Crystal; Space group; System; Method; Result
Ge1 O8 Rb2 Se2; R-3m, #166; -; r2SCAN; average electron effective mass 0.55 m_e
CsCl-type RhIn; Pm-3m; -0.8% biaxial strain in the (110) plane; PET-OMat-S (machine-learned potential); "E_strain 1.564 meV/atom; half-trace of the in-plane stress tensor (compression negative) -1.880 GPa"
Ag2 Mo3 O1 Se6; P-62m, #189; -; r2SCAN; "principal component of the electric field gradient at the oxygen site 13.6 ×10²¹ V/m²; EFG asymmetry (O) 0.00; magnitude of the O quadrupole coupling constant 8.44 MHz; position of the highest-frequency peak in the oxygen NQR spectrum 2.53 MHz"
film of tetragonal silver gallium telluride (101) on hexagonal zinc oxide (11-20); -; -; r2SCAN+rVV10 with HSE06 band edges; "valence band offset (AgGaTe2 relative to ZnO) 1.53 eV; conduction band offset (AgGaTe2 relative to ZnO) 0.0706 eV"
C10H11Br2CuNO5S; P-1; -; r2SCAN+rVV10; "mean N Bader volume 12.9 Å³; mean H Bader volume 5.7 Å³; mean Cu Bader volume 10.9 Å³; mean C Bader volume 9.1 Å³; mean O Bader volume 15.2 Å³; mean S Bader volume 5.1 Å³"
Cs2 Mo3 O12 Te1; P63, #173; -; HSE06; "calculated Eg^dir 3.88 eV; calculated Eg (with SOC) 3.81 eV; calculated min. direct gap (incl. SOC) 3.81 eV"
Cu2 Ga2 Sc3; Immm, #71; -; r2SCAN; density of states at the Fermi level 0.56 per eV per atom
F6 Ga1 Y1(01-12) surface; R-3, #148; -; r2SCAN+rVV10; valence band maximum below the vacuum level 9.05 eV
O8 Ti1 Zr3; I-42m, #121; -; r2SCAN; cell volume per atom 11.1 Å3/atom
Ni3Sb on AlAs(001); -; -; r2SCAN; interface energy 1.05 J/m2
Cd3 Se4 Te1 Zn2; Imm2, #44; at 300 K; r2SCAN+rVV10; "phonon thermal conductivity in the a direction inside one 100 nm grain 2.2 W m⁻¹ K⁻¹; κL along b in a single 100 nm grain 1.3 W m⁻¹ K⁻¹; lattice thermal conductivity along the c axis within a single 100 nm grain 1.4 W m⁻¹ K⁻¹"
As1 Co2 Te2; P63/mmc, #194; free-standing 2D crystal, 4 layers; r2SCAN+D3(BJ); cleaving energy 0.53 J/m2